r²SCAN+rVV10 predicts that monoclinic CuMg2InSe4 (space group Cm) has a bulk-to-shear modulus ratio of 3.03, a longitudinal sound velocity of 4.21 km/s, a shear-wave speed cs of 2.02 km/s, a Debye-averaged speed of sound of 2.27 km/s, a characteristic Debye temperature Θ of 231 K and a theoretical minimum κL of 0.53 W/m·K.
r²SCAN predicts that trigonal TlPdIO6 (space group P312) has an avg. Bader charge (Tl) of 0.91 e, an avg. Bader charge (Pd) of 1.52 e, an avg. Bader charge (I) of 3.49 e and an avg. Bader charge (O) of -0.99 e.